Li2HfF6 (space group P-31m), at 9 GPa by r2SCAN meta-GGA (remark: without LO-TO splitting) → highest-frequency Γ mode without LO–TO splitting 635 cm⁻¹
tetragonal GeSiO4 (space group No. 82) by r2SCAN meta-GGA → elastic constant C11 72.8 GPa, elastic constant C12 -19.2 GPa, elastic constant C13 22.0 GPa, elastic constant C33 69.8 GPa, elastic constant C44 22.4 GPa, elastic constant C66 23.8 GPa
CrBr2 (space group P42/mnm) by DFT (PBEsol) (remark: doubtful: it relaxed to a cell whose proportions differ from the given one's by over 8%) → largest local spin magnetic moment μ_spin 3.669 Bohr magnetons
monoclinic (NH3OH)2SiF6·2H2O (space group No. 15) by r2SCAN+rVV10 → electric field gradient Vzz at N 8.97 ×10²¹ V/m², quadrupole asymmetry parameter for nitrogen 0.16, N NQCC (absolute value) 4.43 MHz, highest pure quadrupole resonance frequency of nitrogen 3.50 MHz, electric field gradient Vzz at Si -0.64 ×10²¹ V/m², quadrupole asymmetry parameter for silicon 0.00
MgFeIr2 (space group Fm-3m) by r2SCAN meta-GGA → Fe magnetic moment 3.42 Bohr magnetons, Ir magnetic moment 0.47 Bohr magnetons
orthorhombic ZnK2Te2 (space group No. 72) by strained cells' stresses (r2SCAN) → longitudinal elastic modulus (AMSET input) 31 GPa
cubic Zn3V (space group No. 221) by HSE06 hybrid DFT (remark: doubtful: it includes the strain energy of another functional's geometry) → heat of formation -0.02 eV atom⁻¹
tetragonal SnZnMgSe4 (space group No. 82), for T = 600 K by r2SCAN+rVV10 → κL along a in a single 100 nm grain 1.5 W/(m K), phonon thermal conductivity in the b direction inside one 100 nm grain 1.5 W/(m K), intragranular κ_lat along the c axis (grain size 100 nm) 1.7 W/(m K)
cubic Sc2O3 (space group Ia-3), N on O's site next to a vacancy of Sc by PBE0 → (4+/2+) charge transition level above the VBM 1.48 eV, (2+/1+) charge transition level above the VBM 2.68 eV, (1+/0) charge transition level above the VBM 2.84 eV, (0/3-) charge transition level above the VBM 3.56 eV, (3-/4-) charge transition level above the VBM 4.19 eV
monoclinic PaCrLi4O6 (space group No. 5) by r2SCAN+U shifted to the HSE06 gap → zero-frequency electronic refractive index 1.92, ion-clamped dielectric constant 3.70, index of refraction at 589 nm 1.96, zero-frequency electronic birefringence Δn(0) 0.105, 589 nm birefringence 0.114, Abbe number (νd) 40
tetragonal SnTaRu2 (space group No. 139) by r2SCAN meta-GGA → Re(ε) at 633 nm 25, imaginary part of the dielectric constant at a wavelength of 633 nm 11
orthorhombic Zr2Te (space group No. 62) by r2SCAN meta-GGA → N(EF) with SOC 0.63 per eV per atom
largely disordered Sc3Os on an a-ZrO2 substrate, interfacial oxygen 4.5 nm⁻² by r2SCAN meta-GGA (remark: a learned potential made the glass) → vacuum work function of the electrode cleaved from the insulator 3.318 eV
YNi4Sb2 (space group P42/mnm) by r2SCAN meta-GGA → electric field gradient Vzz at Y 2.65 ×10²¹ V/m², quadrupole asymmetry parameter for yttrium 0.29, electric field gradient Vzz at Ni -1.26 ×10²¹ V/m², quadrupole asymmetry parameter for nickel 0.30, Ni NQCC (absolute value) 4.93 MHz, highest pure quadrupole resonance frequency of nickel 2.50 MHz
chalcopyrite AlGaP2 by r2SCAN meta-GGA → εs 10.4
tetragonal Zn4AuCu15 (space group No. 123) by r2SCAN meta-GGA → optical reflectivity R at 450 nm 55 %, optical reflectivity R at 550 nm 72 %, optical reflectivity R at 633 nm 85 %, optical reflectivity R at 650 nm 88 %